DFT-r2SCAN gives PtCaGe2 (Immm, No. 71) a total magnetization per formula unit of 0.00 μ_B. DFT (LDA) gives Nb6BS3 (P6322, No. 182) a total spin moment per formula unit of 0.00 μB. DFT (LDA) gives MnS2 (Pnma) a net magnetic moment of 0.00 μB per formula unit. DFT-r2SCAN predicts that FeVP (F-43m, No. 216) has a magnetic moment of 0.00 μB/formula unit. PBEsol+SOC predicts that FeMnCo2Ni8 (P-31m) (remark: another spin order may be lower) has a total magnetic moment of 13.85 μB per formula unit. DFT-PBE predicts that CaMgSc2O5 (Cmcm) has a total magnetic moment per formula unit of 0.00 μB. DFT-PBE gives CoSc2Si2 (C2/m, No. 12) a total magnetic moment per formula unit of 0.00 μB. r²SCAN+rVV10 gives BiMn4KAs2 (P4mm, No. 99) a net magnetic moment of 0.00 μB per formula unit.